crystal, space group, case, method, remark, result
Mg2Tl, P-62m, -, r2SCAN meta-GGA, -, superconducting gap Δ 0.12 meV; London length λ_L 47 nm; coherence length ξ 980 nm; electronic heat capacity coefficient renormalised by electron-phonon coupling 3.7 mJ/(K² mol of formula units); total density of states at E_F (spin up + spin down) 0.34 per eV per atom; Drude plasma energy 5.2 eV
Sn2S3Se, C2/m, -, r²SCAN+D3(BJ), -, min. optical phonon freq. at Γ (imag. as negative) 44.49 cm^-1
MnSi4, Im-3m, in the unit cell of MnGe4, r2SCAN meta-GGA, doubtful, min. optical phonon freq. at Γ (imag. as negative) -139.6 cm^-1
VPt3 on ZnO(000-1), -, -, r²SCAN with HSE06 band edges, this method failed its lab check, electron barrier height 0.10 eV; hole barrier height 2.40 eV
NaBiTi2O6, Pmm2, -, DFT (PBEsol), doubtful: it relaxed to a cell whose proportions differ from the given one's by over 8%, CBM effective mass 1.13 mₑ
A-type Y2O3, P-3m1, Hf on Y's site, HSE06 hybrid DFT, further charges may be stable, trap level E_t − E_v (1+/1-) 5.23 eV; trap depth E_c − E_t (1+/1-) 0.52 eV
Mg2Cu3Zn, P63/mmc, "Al_Zn, site fraction 1/6", r2SCAN meta-GGA, -, unit-cell edge length a 5.034 Å; length of lattice vector c 7.888 Å; ⟨d⟩ from the doped site to its 6 NNs 2.466 Å; relative variation of the volume per atom 0.198 %
BiMo2O7(O3), P21/m, -, r²SCAN+rVV10 shifted to the HSE06 gap, -, n at 589 nm along the indicatrix axis 50° from the crystallographic c axis 2.08; RI at 589 nm (vibration direction 24° from a) 2.17; real part of the refractive index for E ∥ b at 589 nm 2.28
NiRuIn2, P4/mmm, -, HSE06 hybrid DFT, -, computed band gap E_g 0.00 eV
Ti4W2Ge5, Ibam, -, r2SCAN meta-GGA, -, average atomic basin volume of titanium from Bader analysis 11.0 Å³; average atomic basin volume of tungsten from Bader analysis 16.6 Å³; average atomic basin volume of germanium from Bader analysis 19.1 Å³
SrMg2Cu2, I4/mmm, -, HSE06 hybrid DFT, -, formation energy -0.06 eV/atom
CsRbSnSe3, C2/m, -, r²SCAN+rVV10, -, modulus of the rubidium nuclear quadrupole coupling e²Qq/h 5.10 MHz; highest-frequency Rb NQR line 2.85 MHz; tin electric field gradient (V_zz) -12.9 ×10²¹ V/m²; EFG asymmetry (Sn) 0.82
LiRhS2, P-3m1, +1.5% shear strain between [0001] and [1-100], DFT (PBEsol), doubtful, static ε_r 19.1
CaPdSeO6, P312, -, r2SCAN meta-GGA, -, atomic volume 12.1 Å^3/atom
YSc3Zn8, P3m1, -, r2SCAN meta-GGA, -, bulk elastic modulus 87 GPa
Ba2SbI, R-3m, -, r²SCAN+rVV10, -, hole effective mass in the ab plane 1.9 mₑ; hole effective mass along the c axis 3.6 mₑ